{"compound": "monoclinic BiCoO6RuSr", "space_group": "Pc", "method": "r2SCAN+U shifted to the HSE06 gap", "static refractive index n(0)": 2.64, "ion-clamped dielectric constant": 6.96, "optical constant n at 589 nm": 3.23, "long-wavelength Δn": 0.120, "birefringence at 589 nm": 0.172, "photon energy at which the direct absorption coefficient reaches 1 μm⁻¹ [eV]": 2.11}
{"compound": "Sr5P8", "space_group": "C2/m", "method": "r2SCAN+rVV10 shifted to the HSE06 gap", "static refractive index n(0)": 2.81, "ion-clamped dielectric constant": 7.92, "optical constant n at 589 nm": 3.42, "long-wavelength Δn": 0.086, "birefringence at 589 nm": 0.075, "photon energy at which the direct absorption coefficient reaches 1 μm⁻¹ [eV]": 2.16}
{"compound": "C10H8N2O", "space_group": "P-1", "method": "r2SCAN+rVV10 shifted to the HSE06 gap", "static refractive index n(0)": 1.86, "ion-clamped dielectric constant": 3.48, "optical constant n at 589 nm": 1.98, "long-wavelength Δn": 0.635, "birefringence at 589 nm": 0.852, "photon energy at which the direct absorption coefficient reaches 1 μm⁻¹ [eV]": 3.25}
{"compound": "monoclinic IrO8P2Tl", "space_group": "C2/m", "method": "r2SCAN shifted to the HSE06 gap", "static refractive index n(0)": 2.50, "ion-clamped dielectric constant": 6.24, "optical constant n at 589 nm": 1.77, "long-wavelength Δn": 0.416, "birefringence at 589 nm": 1.549, "photon energy at which the direct absorption coefficient reaches 1 μm⁻¹ [eV]": 1.27}
{"compound": "monoclinic NdS6Sm2Tl3", "space_group": "C2/m", "method": "r2SCAN+rVV10 shifted to the HSE06 gap", "static refractive index n(0)": 2.59, "ion-clamped dielectric constant": 6.70, "optical constant n at 589 nm": 2.78, "long-wavelength Δn": 0.040, "birefringence at 589 nm": 0.052, "photon energy at which the direct absorption coefficient reaches 1 μm⁻¹ [eV]": 2.99}
{"compound": "Tl2PbHgO2", "space_group": "P21/m", "method": "r2SCAN shifted to the HSE06 gap with spin–orbit coupling", "static refractive index n(0)": 3.05, "ion-clamped dielectric constant": 9.28, "optical constant n at 589 nm": 3.62, "long-wavelength Δn": 0.424, "birefringence at 589 nm": 0.425, "photon energy at which the direct absorption coefficient reaches 1 μm⁻¹ [eV]": 1.22}
{"compound": "trigonal Bi2Br3Cl6Rb3", "space_group": "P321", "method": "r2SCAN+rVV10 shifted to the HSE06 gap", "static refractive index n(0)": 1.92, "ion-clamped dielectric constant": 3.70, "optical constant n at 589 nm": 2.01, "long-wavelength Δn": 0.026, "birefringence at 589 nm": 0.034, "constringence": 14}
{"compound": "triclinic C11H9F2N5OS", "space_group": "P-1", "method": "r2SCAN+rVV10 shifted to the HSE06 gap", "static refractive index n(0)": 1.95, "ion-clamped dielectric constant": 3.79, "optical constant n at 589 nm": 2.19, "long-wavelength Δn": 0.812, "birefringence at 589 nm": 1.239, "photon energy at which the direct absorption coefficient reaches 1 μm⁻¹ [eV]": 2.59}
{"compound": "monoclinic La6O5S8Ti2", "space_group": "P21/m", "method": "r2SCAN shifted to the HSE06 gap", "static refractive index n(0)": 2.50, "ion-clamped dielectric constant": 6.23, "optical constant n at 589 nm": 2.66, "long-wavelength Δn": 0.052, "birefringence at 589 nm": 0.076, "photon energy at which the direct absorption coefficient reaches 1 μm⁻¹ [eV]": 2.65}
{"compound": "monoclinic Ag2HgS3SeSn", "space_group": "Cm", "method": "r2SCAN+rVV10 shifted to the HSE06 gap", "static refractive index n(0)": 2.85, "ion-clamped dielectric constant": 8.10, "optical constant n at 589 nm": 2.91, "long-wavelength Δn": 0.057, "birefringence at 589 nm": 0.214, "photon energy at which the direct absorption coefficient reaches 1 μm⁻¹ [eV]": 0.85}
{"compound": "trigonal MgMn2O8", "space_group": "P-3m1", "method": "r2SCAN+rVV10 shifted to the HSE06 gap", "static refractive index n(0)": 2.32, "ion-clamped dielectric constant": 5.37, "optical constant n at 589 nm": 2.57, "long-wavelength Δn": 0.031, "birefringence at 589 nm": 0.039, "constringence": 5.2}
{"compound": "Ge8Se7S", "space_group": "P-1", "method": "r2SCAN+rVV10 shifted to the HSE06 gap", "static refractive index n(0)": 3.48, "ion-clamped dielectric constant": 12.1, "optical constant n at 589 nm": 4.44, "long-wavelength Δn": 0.069, "birefringence at 589 nm": 0.412, "photon energy at which the direct absorption coefficient reaches 1 μm⁻¹ [eV]": 1.92}
{"compound": "rhombohedral Be2Cl8CsSb", "space_group": "R-3", "method": "r2SCAN shifted to the HSE06 gap with spin–orbit coupling", "static refractive index n(0)": 1.92, "ion-clamped dielectric constant": 3.69, "optical constant n at 589 nm": 1.99, "long-wavelength Δn": 0.015, "birefringence at 589 nm": 0.018, "constringence": 17}
{"compound": "cubic GaMgNbRu", "space_group": "F-43m", "method": "r2SCAN shifted to the HSE06 gap", "static refractive index n(0)": 4.90, "ion-clamped dielectric constant": 24.0, "optical constant n at 589 nm": 6.17, "photon energy at which the direct absorption coefficient reaches 1 μm⁻¹ [eV]": 1.66, "calculated onset–gap separation (E_onset − E_gap) [eV]": 0.65, "photon energy at which the direct absorption coefficient reaches 10 μm⁻¹ [eV]": 1.71}
{"compound": "monoclinic F4In", "space_group": "C2/m", "method": "r2SCAN+rVV10 shifted to the HSE06 gap", "static refractive index n(0)": 1.42, "ion-clamped dielectric constant": 2.03, "optical constant n at 589 nm": 1.43, "long-wavelength Δn": 0.102, "birefringence at 589 nm": 0.107, "constringence": 74}
{"compound": "Na2Er2B2TeO10", "space_group": "P21/c", "method": "r2SCAN shifted to the HSE06 gap", "static refractive index n(0)": 1.75, "ion-clamped dielectric constant": 3.07, "optical constant n at 589 nm": 1.77, "long-wavelength Δn": 0.018, "birefringence at 589 nm": 0.019, "constringence": 52}